Computed values

Q: What does DFT (r2SCAN) give for KLi₄Cu₃F₁₂ [Im3̄]?
A: The average volume per atom is 10 Å3/atom.

Task: estimate the DFT (PBEsol) result for MgHg₃S₄ [R3m] (+4.5% isotropic strain within the (112̄0) plane).
Answer: average volume per atom 26 Å3/atom

Task: estimate the DFT (r2SCAN) result for NdMg₂Cu₉ [P6₃/mmc].
Answer: average volume per atom 15 Å3/atom

Q: What does PET-OMAD-S (machine-learned potential) give for Sr2MgTeO6 [C2/m]?
A: The average volume per atom is 13 Å3/atom.

Q: What does DFT (r2SCAN) give for TaSbRh₆ [P4/mmm] (ε_[110] = -3.6%, uniaxial)?
A: The average volume per atom is 15 Å3/atom.

Task: estimate the vdW-DF3-opt1 result for NbMoV₂C₂ [P4mm].
Answer: average volume per atom 12 Å3/atom

Q: What does DFT (r2SCAN) give for SrRu₂Te₅ [P1̄]?
A: The average volume per atom is 30 Å3/atom.

Q: What does rVV10 give for SnZr₃SSe₇ [P3m1]?
A: The average volume per atom is 26 Å3/atom.

Task: estimate the DFT (r2SCAN) result for BaRh2Zn [Pmmn].
Answer: average volume per atom 24 Å3/atom

Q: What does r2SCAN+rVV10 give for RaAcAgTe3 [Cmcm]?
A: The average volume per atom is 37 Å3/atom.

Q: What does B3LYP+SOC give for Mg2Cd5STe6 [R3m] (+2.4% biaxial strain in the (0001) plane)?
A: The average volume per atom is 36 Å3/atom.

Q: What does hybrid DFT (HSE06) give for K3TeH [Pm-3m]?
A: The average volume per atom is 31 Å3/atom.

Task: estimate the PET-MAD-S 1.6+D3(BJ) (machine-learned potential) result for Al7PSb6 [I-4m2] (+0.5% uniaxial strain along [100]).
Answer: average volume per atom 28 Å3/atom

Task: estimate the r2SCAN+U result for RbTiF₄ [Cmcm].
Answer: average volume per atom 17 Å3/atom

Q: What does DFT (PBEsol) give for Sr₂LaMn₂O₇ [I4mm] (ISPIN = 1)?
A: The average volume per atom is 12 Å3/atom.

Task: estimate the PET-OMat-S (machine-learned potential) result for Ba₂NiLi [R3m].
Answer: average volume per atom 37 Å3/atom